Calculated properties

NiGe₄ (space group #166) was studied in r2SCAN meta-GGA, where its mean atomic volume equals 19.1 Å³/atom.

Within r2SCAN+rVV10 with HSE06 band edges, Pnma CaTiO3(010) on I4mm BaSrTi2O6(110) [perovskite (100)] is found to have a hole barrier from CaTiO₃ into BaSrTi₂O₆ of -0.38 eV and an electron barrier from BaSrTi₂O₆ into CaTiO₃ of 0.24 eV.

RbAg₃Cd(CN)₆ (space group #149) was studied in r2SCAN meta-GGA (remark: signs depend on the cell's orientation), where its EO coefficient r22 equals -0.41 pm/V and its EO coefficient r41 equals 0.10 pm/V.

Within r2SCAN meta-GGA, Cs₂Cd(SeO₃)₂ (space group #166) is found to have a density-of-states mass of conduction electrons of 0.83 m0, an effective density of states in the conduction band at 300 K of 1.9e+19 cm^-3, an energy separation between the two lowest conduction bands of 0.83 eV, an effective hole mass of 7.8 m0, a mh* (DOS) of 25 m0 and an effective density of states at the valence band edge at 300 K of 3.1e+21 cm^-3.

Within r2SCAN meta-GGA, WIr2Zn (space group P4/mmm) is found to have a σ_abs/V for a small spherical nanoparticle in water at λ = 400–700 nm of 10 μm²/μm³ and a σ_abs/V for a small spherical nanoparticle in water at λ = 700–1350 nm of 5.5 μm²/μm³.

Within r2SCAN meta-GGA, Cr dissolved in Cu at 700 K is found to have a free energy change per solute atom on segregation from the bulk to grain boundaries of -0.308 eV, an E_seg,min of -0.399 eV and a ΔV per solute atom of 3.88 Å3.

Cu₅Ag₂ (space group #139) was studied in r2SCAN meta-GGA, where its bulk modulus equals 137 GPa.

Within r2SCAN+rVV10, C₂₀H₁₆Cu₂N₄O₂₁V₈ (space group #2) is found to have a number of electrons in occupied 3d states per V atom of 3.0, a normalized first moment of the occupied V 3d projected density of states about the VBM of -5.28 eV, a number of electrons in occupied 2p states per C atom of 2.6, a normalized first moment of the occupied C 2p projected density of states about the VBM of -6.12 eV, a number of electrons in occupied 2p states per O atom of 4.8 and a normalized first moment of the occupied O 2p projected density of states about the VBM of -4.59 eV.

Within r2SCAN+U+rVV10, Mn4SiO4(TeO3)Cl2 (space group P21/m) is found to have a rate of change of the band gap with pressure of -70.8 meV/GPa, a calculated dE_g/d ln V of 4.35 eV, a calculated V(∂Eg^dir/∂V) of 4.66 eV, a d ln M/d ln V of 0.05 and an incompressibility K of 61.4 GPa.

Within r2SCAN+rVV10 with HSE06 band edges, aluminum at the magnesium position (AlMg) in ordered Mg₀.₅Hg₀.₅SnP₂ (space group #82) (growth conditions giving the lowest defect formation energy) is found to have a defect formation energy E^f for a mid-gap Fermi level of -0.04 eV.

Within r2SCAN meta-GGA, Sc₈Ni₂Ir (space group #12) is found to have a G-modulus of 34.4 GPa, an E-modulus of 91.1 GPa, a Poisson ratio of 0.32, a density ρ of 5.13 g/cc, an incompressibility K of 86.5 GPa and a Ranganathan–Ostoja-Starzewski anisotropy index of 0.18.

Na₅PaS₅ (space group #12) was studied in r2SCAN meta-GGA, where its vib. free energy (50 K) equals 32 meV/atom, its vib. free energy (100 K) equals 29 meV/atom, its vib. free energy (200 K) equals 11 meV/atom, its vib. free energy (298 K) equals -18 meV/atom, its vib. free energy (600 K) equals -148 meV/atom and its vib. free energy (1000 K) equals -380 meV/atom.

C₅H₁₁KO₈S (space group #4) was studied in r2SCAN and r2SCAN+rVV10 (remark: signs depend on the cell's orientation), where its EO coefficient r43 equals -0.04 pm/V and its EO coefficient r52 equals -0.01 pm/V.

Within r2SCAN meta-GGA, Y₃Mg₃Au₂Zn (space group #189) is found to have a σ_abs/V for a small spherical nanoparticle in water at λ = 400–700 nm of 21 μm²/μm³ and a σ_abs/V for a small spherical nanoparticle in water at λ = 700–1350 nm of 5.0 μm²/μm³.

Within r2SCAN meta-GGA, NbRhZn₂ (space group #216) is found to have a formation energy of -0.33 eV atom⁻¹.

P-type carriers in Rb₂TeSe₂ (space group #36) was studied in HSE06 with spin–orbit coupling, where its 900 K Seebeck coefficient when doped to 1e+18 carriers per cubic centimeter equals 713 uV/K, its 900 K Seebeck coefficient when doped to 1e+19 carriers per cubic centimeter equals 522 uV/K, its 900 K Seebeck coefficient when doped to 1e+20 carriers per cubic centimeter equals 325 uV/K and its 900 K Seebeck coefficient when doped to 1e+21 carriers per cubic centimeter equals 137 uV/K.